| formula | symmetry | method | remark | result |
|---|---|---|---|---|
| KLaRu2O6 | I-42m | PBEsol | doubtful | cell volume 237.0 Å³; number of atoms in the cell 20 |
| trigonal NaTi9Ta3C8O6 | P31m | r2SCAN | - | unit-cell volume 321.3 Å³; number of atoms in the cell 27 |
| monoclinic Ti3Ta2NbC6 | P2/m | PET-OMAD-S (machine-learned potential) | - | volume of the unit cell (12 atoms) 125.2 Å³; volume per atom 10.44 Å³ |
| MgMo5Zn4Ga10 | I4/m | r2SCAN | - | volume of the unit cell 590.0 Å³; number of atoms in the cell 40; volume per atom 14.75 Å³ |
| La2CrO2Cl4 | P-1 | r2SCAN+U | - | conventional cell volume 394.7 Å³; number of formula units Z 2; volume per atom 21.93 Å³ |
| tetragonal MoRuAu | I4mm | r2SCAN | - | unit cell volume (Z = 2) 94.17 Å³ |
| tetragonal YPd2Ge2 | P4/nmm | r2SCAN | - | unit cell volume 183.1 Å³; number of formula units Z 2 |
| orthorhombic Hf2ZrN | Immm | PBEsol | - | unit cell volume (8 atoms) 137.6 Å³ |
| Sr3HfTiO7 | I4mm | SevenNet-l3i5+D3(BJ) (machine-learned potential) | - | cell volume V (Z = 2) 333.9 Å³ |
| 3R-molybdenum(IV) selenide | - | SevenNet-l3i5+D3(BJ) (machine-learned potential) | - | cell volume V (hexagonal axes, 9 atoms) 178.9 Å³; volume per atom 19.88 Å³ |
| TaNF | I4/mmm | r2SCAN | - | unit cell volume (Z = 8) 323.8 Å³ |
| tetragonal Ag4Cu2Ga | I4/mmm | PET-OMat-S (machine-learned potential) | - | unit cell volume (14 atoms) 238.7 Å³ |
| monoclinic TiNi5 | C2/m | EAM (force field) | - | cell volume (12 atoms) 140.7 Å³; volume per atom 11.73 Å³ |
| rhombohedral Hg2BiCl | R3m | PBE | - | volume of the conventional unit cell (hexagonal axes, Z = 3) 459.0 Å³; volume per atom 38.25 Å³ |
| AlH3 | R-3c | HSEsol | - | cell volume V (hexagonal axes, Z = 6) 191.0 Å³ |
| orthorhombic AlGaSbBi | I212121 | PBEsol | - | unit cell volume (Z = 4) 485.3 Å³ |